First-principles data

| compound | system | functional | remark | RI | birefringence δ | measured |
|---|---|---|---|---|---|---|
| MgAl2O4 spinel | structure from r2SCAN with the rVV10 vdW correction | r2SCAN | of the electrons alone, at long wavelengths | 1.70 | 0.000 | refractive index 1.72 (mean index) |